Computed values

- Ca2Pt2AlSn3 [Cm]: r²SCAN permittivity at 633 nm (ε1) 2.7, permittivity at 633 nm (ε2) 20
- Mg₂InSbN₄ [Pmn2₁]: r²SCAN (remark: signs depend on the cell's orientation) Pockels coefficient (r33) -1.99 pm/V, Pockels coefficient (r23) 0.73 pm/V, Pockels coefficient (r13) 0.67 pm/V, Pockels coefficient (r51) 0.34 pm/V, Pockels coefficient (r42) 0.22 pm/V
- Fe6Pd5Pt [Immm]: r²SCAN sizes of spin moments (with spin-orbit coupling, Fe) 3.27 μB, sizes of spin moments (with spin-orbit coupling, Pd) 0.37 μB, sizes of spin moments (with spin-orbit coupling, Pt) 0.43 μB, net spin moment (with spin-orbit coupling) 21.00 μB per formula unit
- RbCrTeO₆ [P312]: r²SCAN calculated band gap 0.93 eV
- AgVP₂Se₆ (001) surface [P1], Se-terminated, with 2 Se beneath, from the bulk band edges: r2SCAN+rVV10 surface electron affinity 5.03 eV
- C11H15NO7S2V [P-1]: HSE06 sizes of the largest moments within atomic spheres (V) 0.71 μB, sizes of the largest moments within atomic spheres (O) 0.11 μB
- YZnGa5 [P4/mmm]: LDA volume 17.8 Å³/atom
- NiCrF6 [R-3]: r2SCAN+U shifted to the HSE06 gap calculated onset above band gap 0.11 eV, onset of direct absorption at 10 per μm 3.08 eV, direct absorption at 589 nm 0.00 per μm, efficiency of an ideal solar cell 0.5 μm thick by direct absorption 8.6 %
- antiferroelectric sodium cyanide [Pmmn], electrons in the conduction band: r2SCAN + spin-orbit coupling Seebeck coefficient at 900 K (doping 1e+18 per cm³) -845 μV/K, Seebeck coefficient at 900 K (doping 1e+19 per cm³) -647 μV/K, Seebeck coefficient at 900 K (doping 1e+20 per cm³) -448 μV/K, Seebeck coefficient at 900 K (doping 1e+21 per cm³) -250 μV/K
- TaAl [P21/m]: r²SCAN resistivity times mean free path along worst axis 21.0 ×10⁻¹⁶ Ω m²
- Zr₂SiAsTe₂ [P4̄m2], (001) plane strained biaxially by +2.25%: r2SCAN+D3(BJ) density of states within about 0.2 eV of the Fermi level 0.221 states/eV per atom, energy relative to the unstrained cell 12.47 meV/atom, mean in-plane stress, positive in tension 3.722 GPa
- amorphous Ta84W16 oxide: r2SCAN+rVV10 (remark: a learned potential made the glass) Cahill-Pohl minimum thermal conductivity at 300 K 0.68 W/(m K), Cahill-Pohl minimum thermal conductivity at high temperature 0.71 W/(m K), longitudinal speed of sound 3.71 km/s, transverse speed of sound 2.05 km/s
- Ti₃Ni₂Au₃ [P6̄2m], Hf incorporated on the Ti sublattice (Hf_Ti), 1 out of 9: optB88-vdW (remark: doubtful: it includes the strain energy of another functional's geometry) substitution energy -0.36 eV
- MgCd2Cl6 [C2/m]: rVV10 hole mass (harmonic mean over directions) 1.695 m_e, shear modulus (Hill average) 11.30 GPa, Young's modulus (Hill average) 29.39 GPa, Poisson's ratio (Hill average) 0.301
- AuCu3 on β-Ga2O3(-201): r²SCAN interface energy 1.49 J/m²
- CaMg₂(PO₄)₂ [P3̄]: r²SCAN volume 13.4 Å³/atom
- Sc₄TiIn₃ [I4/mmm]: r²SCAN resistivity times mean free path along worst axis 71.1 ×10⁻¹⁶ Ω m²
- HfZrRhIr [F4̄3m]: r²SCAN calculated band gap 0.00 eV
- Cu₂SiSe₂S [Cmc2₁]: r2SCAN + spin-orbit coupling (remark: The undoped crystal's own electrons and holes change the coefficient by 10 μV/K or more up to 10¹⁸ per cm³ at 900 K, and the second set's often at heavier doping and lower temperature too. Those values hang on the gap, and on giving electrons and holes the same relaxation time. r2SCAN usually makes a gap too narrow. HSE06 gives these bands a gap of 1.87 eV) undoped conductivity over relaxation time (600 K) 0.00013 ×10¹⁸ per Ω m s, undoped conductivity over relaxation time (900 K) 0.0097 ×10¹⁸ per Ω m s
- LaY8 [Fmm2]: r²SCAN electrons outside the atoms per formula unit 0.43
- CsNa₂CeI₆ [R3]: HSE06 sizes of the largest moments within atomic spheres (Ce) 1.01 μB
- NaLiMnSe₂ [P3m1]: r2SCAN shifted to the HSE06 gap onset of direct absorption at 1 per μm 3.23 eV, calculated onset above band gap 0.10 eV, onset of direct absorption at 10 per μm 3.44 eV, direct absorption at 589 nm 0.00 per μm, efficiency of an ideal solar cell 0.5 μm thick by direct absorption 2.7 %
- SrNi(SO₄)₂ [R3̄], 600 K: r2SCAN+U lattice thermal conductivity 1.4 W/(m K), isotopically pure lattice thermal conductivity 1.4 W/(m K), lattice thermal conductivity in 100 nm grains 1.3 W/(m K), lattice thermal diffusivity 0.47 mm²/s, isochoric heat capacity 3.07 MJ/(m³ K), heat capacity weighted anharmonic linewidth percent of frequency 5.4
- CsCl-type LiTl(100) deposited on trigonal GeO₂(101̄1): r2SCAN+rVV10 shortest distance across 1.88 Å, interface dipole -1.47 eV